According to r²SCAN+rVV10, GaN(111)B (F$\bar{4}$3m) on top of Cu$_2$HgSiSe$_4$(110) (Pmn2$_1$), fit 2 has an interfacial work of separation of 0.848 J/m2 and a shortest interatomic distance across the interface of 1.93 Å.
At the DFT (r2SCAN) level, Ga1 Ir1 Mg1 Pd1 [F$\bar{4}$3m] shows a Ga 4p PDOS per atom integrated over occupied states of 2.5 and an occupied Ga 4p band center relative to the Fermi level of -4.28 eV.
At the DFT (r2SCAN) level, Na2BrF8 [C2/m] shows a Bader partial charge averaged over Na sites of 0.92 e, a Bader partial charge averaged over Br sites of 2.45 e and a Bader partial charge averaged over F sites of -0.54 e.
According to r²SCAN+rVV10 with HSE06 band edges, LaLuO$_3$(100) (Pnma) on a BaSrTi$_2$O$_6$(100) (I4mm) [perovskite (110)] substrate has a VBM of LaLuO$_3$ relative to BaSrTi$_2$O$_6$ of -0.324 eV and a CBM of LaLuO$_3$ relative to BaSrTi$_2$O$_6$ of 2.93 eV.
According to r²SCAN+rVV10 shifted to the HSE06 gap, Ag1 Br3 K1 Rb1 [P2$_1$/m] has a photon energy at which the direct absorption coefficient reaches 1 μm⁻¹ of 3.81 eV, a calculated E$_{onset}$ − E$_g$ of 0.03 eV, a photon energy at which the direct absorption coefficient reaches 10 μm⁻¹ of 4.12 eV, a direct-transition absorption coefficient α(589 nm) of 0.00 per μm and an ideal PCE at 0.5 μm absorber thickness (direct transitions only) of 0.2 %.
At the r²SCAN, harmonic level, Al1 Ba3 N3 [P6$_3$/m] shows a lowest zone-center optical phonon frequency from r2SCAN (imaginary modes shown as negative) of 61 1/cm, a highest optical phonon frequency at the Gamma point calculated with r2SCAN without LO/TO splitting of 699 1/cm, a lowest cell-doubling phonon frequency (r2SCAN, negative if imaginary) of 31 1/cm, a frequency of the most unstable phonon mode from r2SCAN (negative, or 0 if all modes are stable) of 0 1/cm, a max. phonon freq. (r2SCAN) of 730 1/cm and an average phonon frequency ⟨ω⟩ calculated with r2SCAN of 253 1/cm.
According to DFT (r2SCAN), Ag1 Bi1 F5 Rb1 [C2/c] has an EFG V$_{zz}$ (Rb) of -4.76 ×10²¹ V/m², an EFG asymmetry (Rb) of 0.27, a magnitude of C$_Q$(Rb) of 15.4 MHz, a max. NQR freq. (Rb) of 7.77 MHz, an EFG V$_{zz}$ (Ag) of 7.84 ×10²¹ V/m² and an EFG asymmetry (Ag) of 0.20.
According to DFT (r2SCAN), GaAsO4 [C2221] has a root mean square displacement (RMSD) of O along the crystallographic a axis at 298 K of 0.135 Å, an rms displacement of O along the b axis at 298 K of 0.135 Å and an O c-axis RMS displacement at 298 K of 0.116 Å.